crystal  symmetry  system  theory  remark  result
Nb₂MnAl₃  No. 194  -  DFT-r2SCAN  -  elastic constant (C11) 294 GPa; elastic constant (C12) 68.3 GPa; elastic constant (C13) 79.2 GPa; elastic constant (C33) 285 GPa; elastic constant (C44) 104 GPa
BaCr(PO₄)₂  No. 147  -  r2SCAN+U  -  energy above hull 16 meV/atom; density 4.09 g/cm³
2H-NbTe₂  -  -  r2SCAN+rVV10  -  net moment 0.0 μB/atom
La₂CuAlSe₅  No. 36  -  DFT-HSE06  -  computed band gap 1.5 eV
Ca₄GeS₅  No. 79  external pressure of 2 GPa  DFT-r2SCAN  -  static permittivity 27
GaV₄Te₈  No. 216  -  r2SCAN+rVV10  -  states at Fermi level with spin-orbit coupling 0.10 per eV per atom
Sr(OH)₂·H₂O  No. 26  -  GW (G0W0@r2SCAN)  -  computed least direct gap 7.95 eV; quasiparticle weight at valence top 0.80; quasiparticle weight at conduction bottom 0.87; computed band gap with spin-orbit coupling 7.91 eV; computed least direct gap with spin-orbit coupling 7.94 eV
LiAsF₆  No. 148  Fᵢ center  r2SCAN with HSE06 band edges  -  emission width at 300 K (hole capture at charge -1) 0.89 eV
Cu₂MgO₃  No. 59  -  DFT-r2SCAN  -  energy of formation -1.5 eV/atom
LaMg₃Rh₈  No. 160  -  DFT-r2SCAN  -  mean Bader basin volume (Mg) 6.2 Å³; mean Bader basin volume (La) 19.4 Å³; mean Bader basin volume (Rh) 20.4 Å³
Sr₃CeNp₂N₆  No. 12  -  DFT-r2SCAN  -  volume 17 Å³/atom
La₂ScSnC  No. 123  -  DFT-r2SCAN  -  colour CIELAB (L*) 73; colour CIELAB (a*) -2; colour CIELAB (b*) 3; colour CIELAB (C*) 4
non-crystalline Si₄N₂O₅  -  O_N center, site-averaged  DFT-HSE06  this method missed its lab check in oxides; a learned potential made the glass; HSE06 spreads holes too much in silica; only 1 of 6 sites gave a value  vertical level above valence band (charge +1 to 0) 5.45 eV; vertical level below conduction band (charge +1 to 0) 0.50 eV; vertical level above valence band (charge -1 to 0) 1.84 eV; vertical level below conduction band (charge -1 to 0) 3.76 eV
RbLiCeBr₆  No. 163  -  r2SCAN+rVV10  -  band centre from the valence band top (filled shells, Br 4p) -0.90 eV
CdF2·H2O  Cmc21  -  r2SCAN+rVV10  -  hole mass (along c) 2.3 m_e; hole mass (along a) 7.0 m_e; hole mass (along b) 10 m_e
Hf2Pt9Ge  P4/mmm  -  DFT-r2SCAN  -  electrons per atom (filled shells, Ge 4p) 2.6; band centre from the Fermi level (filled shells, Ge 4p) -5.40 eV
BiTaO₄  No. 52  V_O center, 8e (0.14, 0.7, 0.01)  DFT-HSE06  further charges may be stable  transition level above valence band (+2/-2) 3.51 eV; transition level below conduction band (+2/-2) 0.94 eV
AcSeS  No. 14  -  r2SCAN+rVV10  -  nearest neighbours (Se–Se) 2.48 Å; nearest neighbours (Ac–S) 3.01 Å
Ba₃WO₆  No. 225  tungsten 4f7/2 core state  DFT-HSE06  -  binding energy from the valence band top 32.38 eV
K₄NaF₆  No. 167  -  DFT-r2SCAN  -  volume 17 Å³/atom
VNiGe (210)  No. 62  terminated by Ge over V  DFT-r2SCAN  -  moment within spheres of topmost atoms (V) 1.88 μB
Ba₃CdPtO₆  No. 167  -  DFT-r2SCAN  -  energy above hull 0.0 meV/atom; cohesive energy 4.87 eV/atom; density 7.63 g/cm³; formation energy with spin-orbit coupling -2.157 eV/atom
antiperovskite PdCu₃N  -  electrons as charge carriers  r2SCAN+SOC  The undoped crystal's own electrons and holes change the coefficient by 10 μV/K or more up to 10²⁰ per cm³ at 300 K, up to 10²¹ at 600 K and up to 10²¹ at 900 K, and the second set's often at heavier doping and lower temperature too. Those values, of which some even have their sign reversed, hang on the overlap, and on giving electrons and holes the same relaxation time. r2SCAN can close a real gap. HSE06 gives these bands no gap  Seebeck coefficient at 600 K (doping 1e+18 per cm³) 2 μV/K; Seebeck coefficient at 600 K (doping 1e+19 per cm³) 1 μV/K; Seebeck coefficient at 600 K (doping 1e+20 per cm³) -15 μV/K; Seebeck coefficient at 600 K (doping 1e+21 per cm³) -88 μV/K
Ba₂BiSbO₆  No. 148  V_Bi center  DFT-HSE06  -  transition level above valence band (-1/-3) 0.43 eV; transition level below conduction band (-1/-3) 2.44 eV